Calculated properties

Ca3Ni7Zn2 in R-3m by DFT-r2SCAN → mean Bader charge (Ca) 1.29 e, mean Bader charge (Ni) -0.55 e, mean Bader charge (Zn) -0.02 e
Ti6RuZn5 in No. 65 by DFT-r2SCAN → mean Bader charge (Ti) 1.19 e, mean Bader charge (Ru) -2.02 e, mean Bader charge (Zn) -1.02 e
DyNi4As2 in No. 136 by DFT-r2SCAN → mean Bader charge (Dy) 1.62 e, mean Bader charge (Ni) -0.05 e, mean Bader charge (As) -0.71 e
FrLaHgTe3 in Cmcm by r2SCAN+rVV10 → mean Bader charge (Fr) 0.79 e, mean Bader charge (La) 1.75 e, mean Bader charge (Hg) 0.03 e, mean Bader charge (Te) -0.86 e
Ti3Mn2Pd in P4/mmm by DFT-r2SCAN → mean Bader charge (Ti) 1.22 e, mean Bader charge (Mn) -1.20 e, mean Bader charge (Pd) -1.27 e
LaMg2Ir2 in No. 139 by DFT-r2SCAN → mean Bader charge (La) 1.63 e, mean Bader charge (Mg) 1.51 e, mean Bader charge (Ir) -2.32 e
Ga2Ge2O7 in C2/m by DFT-r2SCAN → mean Bader charge (Ga) 2.04 e, mean Bader charge (Ge) 2.56 e, mean Bader charge (O) -1.31 e
Y2SnTe in No. 166 by r2SCAN+rVV10 → mean Bader charge (Y) 1.69 e, mean Bader charge (Sn) -1.95 e, mean Bader charge (Te) -1.43 e
Sc4Ni3C5 in No. 12 by DFT-r2SCAN → mean Bader charge (Sc) 1.67 e, mean Bader charge (Ni) -0.22 e, mean Bader charge (C) -1.20 e
K4Pu3HfTe8 in No. 166 by r2SCAN+rVV10 → mean Bader charge (K) 0.79 e, mean Bader charge (Pu) 1.54 e, mean Bader charge (Hf) 1.90 e, mean Bader charge (Te) -1.21 e
C13H22SSi2 in P-1 by r2SCAN+rVV10 → mean Bader charge (Si) 2.96 e, mean Bader charge (C) -0.53 e, mean Bader charge (S) 0.13 e
Y3Cu2Ag4 in No. 12 by DFT-r2SCAN → mean Bader charge (Y) 1.67 e, mean Bader charge (Cu) -0.69 e, mean Bader charge (Ag) -0.91 e
Co3OF5 in No. 2 by r2SCAN+U → mean Bader charge (Co) 1.63 e, mean Bader charge (O) -1.04 e, mean Bader charge (F) -0.77 e
Hg2SeIBr in No. 12 by r2SCAN+rVV10 → mean Bader charge (Hg) 0.49 e, mean Bader charge (Se) -0.24 e, mean Bader charge (I) -0.35 e, mean Bader charge (Br) -0.40 e
CuMg2WO6 in No. 14 by r2SCAN+U → mean Bader charge (Cu) 1.24 e, mean Bader charge (Mg) 1.77 e, mean Bader charge (W) 3.23 e, mean Bader charge (O) -1.33 e
molybdic oxide in No. 191 by DFT-r2SCAN → mean Bader charge (Mo) 2.95 e, mean Bader charge (O) -0.98 e